Simulation summary

intermetallic CrW3 (Immm, No. 71) / SevenNet-0 (machine-learned potential) / unit cell volume (Z = 2): 121.7 Å³
stannite-type Cu2ZnGeSe4 / DFT-PBEsol / unit cell volume: 342.3 Å³ / number of atoms in the cell: 16 / volume per atom: 21.40 Å³
alpha-PbO2-type SnO2 (Pbcn, No. 60) / rigid-ion Morse (force field) / unit cell volume: 142.2 Å³ / number of formula units Z: 4
Sr2Au4ZnGaIn2 (C222, No. 21) / DFT-HSE06 / volume of the unit cell: 471.1 Å³ / number of atoms in the cell: 20
calcium magnesium oxide (CaMg4O5) (R-3m, No. 166) / DFT-r2SCAN / unit cell volume (hexagonal axes): 304.2 Å³ / number of formula units Z: 3
EuBeSiO4 (Cc, No. 9) / DFT-PBE / volume of the conventional unit cell (28 atoms): 342.7 Å³ / volume per atom: 12.24 Å³
intermetallic W6Ni7 (R-3m, No. 166) / DFT-PBEsol / unit cell volume (hexagonal axes): 490.4 Å³ / number of formula units Z: 3
intermetallic ZrAuIn (P6_3/mmc, No. 194) / DFT-PBEsol / volume of the unit cell: 119.8 Å³ / number of formula units Z: 2
inverse perovskite Ba3PbO / N12 / volume of the unit cell (Z = 1): 162.4 Å³
intermetallic Hf2CoGa8 (P4/mmm, No. 123) / DFT-r2SCAN / unit cell volume (11 atoms): 176.7 Å³
hafnium zirconium boride (HfZrB2) (Amm2, No. 38) / DFT-HSE06 / volume of the unit cell: 105.5 Å³ / number of atoms in the cell: 8
intermetallic SrCa2Zn3 (P4/mmm, No. 123) / PET-OMAD-S (machine-learned potential) / unit cell volume: 149.5 Å³ / number of formula units Z: 1
intermetallic Ti4Rh3Zn (P4/mmm, No. 123) / DFT-r2SCAN / volume of the unit cell (Z = 1): 119.8 Å³
intermetallic V2Ir3Sn (P4/mmm, No. 123) / DFT-PBEsol / volume of the conventional unit cell (Z = 1): 87.49 Å³ / volume per atom: 14.58 Å³
Ti5MoCu2 (I4/mmm) / DFT-r2SCAN / volume of the conventional unit cell (Z = 2): 244.5 Å³ / volume per atom: 15.28 Å³
Zr2GeTiO8 (I-4, No. 82) / DFT-r2SCAN / cell volume (Z = 2): 254.8 Å³ / volume per atom: 10.62 Å³
InB2P2As (P3m1, No. 156) / PET-OMAD-S (machine-learned potential) / unit-cell volume: 96.94 Å³ / number of formula units Z: 1
BaMoTeO5F2 (P2_1/c, No. 14) / DFT-r2SCAN / unit cell volume (Z = 4): 612.0 Å³
magnesium cadmium selenide (MgCd4Se5) (I-4, No. 82) / DFT (LDA) / cell volume: 547.0 Å³ / number of atoms in the cell: 20 / volume per atom: 27.35 Å³
indium gallium nitride (In3Ga5N8) (Pm, No. 6) / PW91 / unit cell volume: 215.3 Å³ / number of atoms in the cell: 16 / volume per atom: 13.46 Å³
chalcopyrite-type CuPN2 / PET-OMAD-S (machine-learned potential) / volume of the unit cell: 151.2 Å³ / number of formula units Z: 4
Ba2Sb3 (Fmmm) / DFT-PBE / volume of the unit cell: 1478 Å³ / number of formula units Z: 8 / volume per atom: 36.95 Å³
CdGeN2 (I-42d, No. 122) / BEEF-vdW / conventional cell volume (16 atoms): 219.0 Å³
intermetallic LiNiSn (P6_3/mmc, No. 194) / r2SCAN+rVV10 / volume of the conventional unit cell: 89.82 Å³ / number of atoms in the cell: 6